Simulation summary

Task: estimate the r2SCAN + SOC result for negative charge carriers (e⁻) in Ti3Bi2La2O12 (space group I4/mmm).
Answer: max. power factor/τ (T = 300 K) 5.7 ×10¹⁰ W/(m K² s), max. power factor/τ (T = 600 K) 18 ×10¹⁰ W/(m K² s) and max. power factor/τ (T = 900 K) 33 ×10¹⁰ W/(m K² s)